r²SCAN gives Ag2SiS3 in P21/c a volume of the unit cell (Z = 4) of 515.5 Å³.
CHGNet 0.3.0 (machine-learned potential) predicts that face-centered cubic Pd has a volume of the unit cell (4 atoms) of 61.78 Å³ and a volume per atom of 15.45 Å³.
PET-OMAD-S (machine-learned potential) gives SnSi<sub>3</sub> in Pmma, #51 a volume of the unit cell of 185.0 Å³ and a number of formula units Z of 2.
r²SCAN gives SnIn<sub>4</sub>Zn<sub>3</sub>Sr<sub>2</sub> in P-4m2, #115 a volume of the unit cell (10 atoms) of 250.6 Å³.
r2SCAN+rVV10 gives Ag<sub>2</sub>Pd<sub>5</sub>Th in I4/mmm, #139 a volume of the unit cell (Z = 2) of 271.2 Å³ and a volume per atom of 16.95 Å³.
LDA predicts that GaAlSb2 in P-4m2 has a volume of the unit cell of 114.0 Å³ and a number of formula units Z of 1.
r²SCAN gives MgGeAs in Cmcm, #63 a volume of the unit cell of 272.6 Å³ and a number of atoms in the cell of 12.
MEAM (force field) predicts that B2 MnNi has a volume of the unit cell (Z = 1) of 23.36 Å³ and a volume per atom of 11.68 Å³.
TPSS gives 4H-Cu in P6<sub>3</sub>/mmc, #194 a volume of the unit cell (4 atoms) of 45.72 Å³.
r²SCAN predicts that TiNi5 in C2/m has a volume of the unit cell of 133.4 Å³ and a number of atoms in the cell of 12.
GGA-PBEsol gives Al2SiO in I-42d a volume of the unit cell (16 atoms) of 247.1 Å³ and a volume per atom of 15.44 Å³.
GGA-PBEsol gives TaC in R-3m, #166 a volume of the unit cell (hexagonal axes, 12 atoms) of 160.7 Å³ and a volume per atom of 13.39 Å³.
PET-MAD-S 1.6 (machine-learned potential) gives Pb<sub>2</sub>CuAs<sub>3</sub> in Cc, #9 a volume of the unit cell (Z = 4) of 660.7 Å³.
r²SCAN predicts that Sc5As3 in Pnma has a volume of the unit cell (Z = 4) of 633.9 Å³ and a volume per atom of 19.81 Å³.
r2SCAN+D4 predicts that Zn<sub>2</sub>SrCl<sub>4</sub>F<sub>2</sub> in C2/m, #12 has a volume of the unit cell of 381.9 Å³ and a number of atoms in the cell of 18.
GGA-PBEsol predicts that BeCd<sub>3</sub>S<sub>3</sub>Te in R3m, #160 has a volume of the unit cell (hexagonal axes, Z = 3) of 568.0 Å³.